Rh5NiMg2B2 (No. 127), Cu at infinite dilution by r2SCAN (remark: it replaces Ni; with a chemical potential of -0.33 eV for the replaced atom) => impurity solution energy relative to its pure element -0.53 eV
Mg6ZnIn2 (P42/mnm) by r2SCAN => average Bader charge of Mg 1.16 e, average Bader charge of Zn -1.56 e, average Bader charge of In -2.69 e
PdRb2I2Cl2 (No. 25) by r²SCAN+rVV10 shifted to the HSE06 gap => refractive index along the a axis at 589 nm 1.71, index of refraction for b-polarized light (589 nm) 2.13, refractive index n in the crystallographic c direction at λ = 589 nm 2.04
Pd2HfSi (No. 194) by PBEsol => calculated band gap 0.0 eV
Rh3Ir5 (P4/mmm) by r2SCAN => magnetic moment 0.0 μ_B/atom
SnP2Se6 (R3) by HSE06 => calculated band gap 1.4 eV
Ce2TlCs3Se6 (No. 12) by r²SCAN+rVV10 shifted to the HSE06 gap => calculated blueshift of the absorption onset from the bandgap 0.17 eV, direct absorption edge (α = 10 μm⁻¹) 1.86 eV, α_dir(589 nm) 15 per μm, photovoltaic efficiency limit of a 0.5 μm film from direct optical transitions 27.2 %
CaSrTe4 (No. 125) by PET-OMAD-S (machine-learned potential) => heat of formation -1.1 eV/atom